formula, space group, system, method, remark, result
CaZrV2O8, I-4m2, "Ho on Ca's site, in the growth that favours it most", r2SCAN with HSE06 band edges, further charges may be stable, formation energy (EF = Eg/2) -1.03 eV
NiIrO4, "Cmmm, orthorhombic", -, DFT-r2SCAN, -, mean atomic volume 10.2 A^3/atom
SrAsSe2F, "P4/nmm, tetragonal", -, r2SCAN+rVV10, -, average net Bader charge per Sr atom 1.60 e; average net Bader charge per As atom 0.63 e; average net Bader charge per Se atom -0.69 e; average net Bader charge per F atom -0.85 e
In2Sn2O7, "Fd-3m, cubic", -, DFT-r2SCAN, -, energy above the convex hull 100 meV atom⁻¹; E_coh per atom 4.60 eV per atom; D_calc 7.17 g/cm³; SOC-corrected formation energy -1.755 eV per atom
Rb3Tm2BiS6, "C2/m, monoclinic", -, r2SCAN+rVV10, 4f levels left out, calculated minimum direct band gap 3.40 eV
YTaN2, "P6_3/mmc, hexagonal", -, DFT-r2SCAN, -, enthalpy of formation -1.64 eV per atom
Sc3GeTe2, C2/c, -, DFT-r2SCAN, -, interband part of Im ε(ω) at a photon energy of 0.5 eV 3.2; interband part of Im ε(ω) at a photon energy of 0.75 eV 5.6; interband part of Im ε(ω) at a photon energy of 1 eV 4.8; interband part of Im ε(ω) at a photon energy of 1.25 eV 8.4; interband part of Im ε(ω) at a photon energy of 1.5 eV 11; interband part of Im ε(ω) at a photon energy of 2 eV 11
YAgOSe, "R-3m, rhombohedral", -, DFT-HSE06, -, cell length a 3.990 Å; cell length c 32.45 Å; D_calc 6.497 g/cm³; mean nearest-neighbour distance 2.425 Å; minimum atomic pair distance r_min 2.198 Å
K2Cu2MgCl6, "C2/m, monoclinic", -, r2SCAN+rVV10, -, 3p orbital population per K atom (occupied states) 6.0; band center ε_3p − E_VBM of occupied K states -13.46 eV; 3d orbital population per Cu atom (occupied states) 9.8; band center ε_3d − E_VBM of occupied Cu states -0.93 eV; 3p orbital population per Cl atom (occupied states) 5.7; band center ε_3p − E_VBM of occupied Cl states -3.76 eV
K2PbSnGeTe4, Cm, -, PET-MAD-S 1.6 (machine-learned potential), -, bulk modulus K 20 GPa
Zr6AgAu, "I4/mmm, tetragonal", -, DFT-r2SCAN, -, reflectance at 450 nm 55 %; reflectance at 550 nm 64 %; reflectance at 633 nm 65 %; reflectance at 650 nm 65 %
Li2HgSiS3Te, Cm, -, mBEEF, -, mean atomic volume 22.9 A^3/atom